Computed values

Ta3N5 (Cmcm), Si on N's site, site 8f at 0 0.31 0.07 by DD-RSH-CAM (remark: further charges may be stable) => (3+/+) CTL above the VBM 2.10 eV, (3+/+) CTL below the CBM 0.25 eV, (+/−) CTL above the VBM 2.15 eV, (+/−) CTL below the CBM 0.20 eV
NbLiF₆ (R-3) by r²SCAN shifted to the HSE06 gap => optical absorption edge at 1 μm⁻¹ (direct transitions only) 7.66 eV, calculated absorption onset energy minus bandgap 0.05 eV, optical absorption edge at 10 μm⁻¹ (direct transitions only) 7.78 eV, absorption coefficient at 589 nm from direct transitions 0.00 per μm, ideal solar cell efficiency for a 0.5 μm thick absorber with direct absorption only 0.0 %
BeCd₇S₇Se (R3m) by r2SCAN meta-GGA => atomic volume 24.4 Å³ per atom
Ag₄Mg₂Sr (I4/mmm) by r2SCAN meta-GGA => bulk modulus K 57 GPa
hanawaltite (Hg₇O₃Cl₂), -2% (001) biaxial strain by HSE06 hybrid DFT => lowest optical phonon frequency at Γ (imaginary shown as negative) -28.25 1/cm
La2Co5B4 (C2/m) by r2SCAN meta-GGA => bare plasma frequency ω_pl 2.52 eV, rms band velocity at the Fermi level 2.52 ×10⁵ m/s, ρλ 21.4 ×10⁻¹⁶ Ω m², smallest principal plasma frequency 2.15 eV, Drude plasma energy (maximum over directions) 2.99 eV, resistivity–mean free path product along the best axis 16.5 ×10⁻¹⁶ Ω m²
CdBr₃ (C2) by DFT-LDA => average electron effective mass 0.68 m_0
Sn₈ZnLa₄ (Pmm2) by r2SCAN meta-GGA (remark: metallic, and in good metals electrons carry most of the heat) => ratio of bulk to shear moduli (K/G) 1.70, longitudinal speed of sound 3.79 km/s, transverse speed of sound 2.18 km/s, average speed of sound 2.42 km/s, characteristic Debye temperature Θ 235 K, lower limit of lattice thermal conductivity 0.48 W/m-K
Sn₂AuNi (Pmmn) by r2SCAN meta-GGA => density of states at the Fermi energy including spin-orbit interaction 0.43 per eV per atom
NbKRb₂OF₅ (I4mm) by r²SCAN shifted to the HSE06 gap => ordinary index n_o at 589 nm (E ⊥ c) 1.49, refractive index for 589 nm light polarised parallel to the c-axis 1.59
In₂FeTeO₈ (Cmmm) by r²SCAN+U => electric field gradient (EFG) V_zz at iron nuclei -5.67 ×10²¹ V/m², asymmetry parameter of the electric field gradient at Fe 0.54, electric field gradient (EFG) V_zz at indium nuclei 4.82 ×10²¹ V/m², asymmetry parameter of the electric field gradient at In 0.21, In NQCC (absolute value) 89.9 MHz, highest NQR transition frequency for In 14.9 MHz
melt-quenched amorphous SiBON (26.7 at.% Si, 14.4 at.% B, 26.5 at.% O and 32.4 at.% N) by r²SCAN+rVV10 (remark: a learned potential made the glass) => isochoric specific heat capacity from harmonic phonons at 500 K 1.04 J/g·K, isochoric specific heat capacity from harmonic phonons at 600 K 1.12 J/g·K